Mg3Ni2Ag in P4/mmm
functional: r2SCAN
shear modulus μ: 43.1 GPa
Young's modulus E: 110 GPa
Poisson ratio (ν): 0.28
theoretical density: 5.43 g/cc
incompressibility K: 84.0 GPa
universal anisotropy index A^U: 1.6

Sn3Si2C3 in Fmm2, at the lattice parameters of Ge3Si2C3
functional: PBEsol
remark: without LO-TO splitting
highest-frequency Γ mode without LO–TO splitting: 915 1/cm

CaZrBi in I4/mmm
functional: r2SCAN+rVV10
Ca 3d projected DOS at the Fermi level (states/eV per Ca atom): 0.37
Zr 4d projected DOS at the Fermi level (states/eV per Zr atom): 1.34
Bi 6s projected DOS at the Fermi level (states/eV per Bi atom): 0.009
Bi 6p projected DOS at the Fermi level (states/eV per Bi atom): 0.096

rutile tin dioxide, Li_i
functional: r2SCAN with HSE06 band edges
trap depth E_c − E_t (0/+1): 0.02 eV

hafnium tetrachloride in I-42m, at the lattice parameters of TiCl4
functional: vdW-DF-cx
theoretical VBM–CBM gap: 4.6 eV

P2TeSe6 in R3
functional: HSE06 + spin-orbit coupling
intrinsic electron or hole concentration at 900 K: 2.6e+16 cm⁻³

a-Al3NO3, P_Al
functional: HSE06
remark: this method failed its lab check in oxides; a learned potential made the glass
std. dev. of the +2/+1 charge transition level (above VBM, over sites): 0.83 eV
std. dev. of the +1/0 charge transition level (above VBM, over sites): 0.37 eV
std. dev. of the +2/0 charge transition level (above VBM, over sites): 0.56 eV

MnPd8Ge2 in Cm
functional: r2SCAN
plasma frequency: 3.51 eV
v_F,rms: 4.19 ×10⁵ m/s
figure of merit ρ_0λ: 18.2 ×10⁻¹⁶ Ω m²
lowest plasma frequency ω_p: 3.03 eV
max. plasma freq.: 4.30 eV
ρλ along the most favorable axis: 13.0 ×10⁻¹⁶ Ω m²

Sr2LuRuO6 in P21/c
functional: r2SCAN
phonon free energy F_ph(50 K): 56 meV/atom
phonon free energy F_ph(100 K): 54 meV/atom
phonon free energy F_ph(200 K): 43 meV/atom
phonon free energy F_ph(298 K): 23 meV/atom
phonon free energy F_ph(600 K): -77 meV/atom
phonon free energy F_ph(1000 K): -265 meV/atom

RbIrSe2 in R-3m
functional: HSE06
lowest ω_opt(Γ) (< 0 if imaginary): 69.27 1/cm

NaYbS2 in R-3m
functional: r2SCAN
Yb–S nearest-neighbor distance: 2.71 Å
Na–S nearest-neighbor distance: 2.90 Å

LaYAl2O6 in P-3m1
functional: MACE-MPA-0 (machine-learned potential)
lowest ω_opt(Γ) (< 0 if imaginary): 98.59 1/cm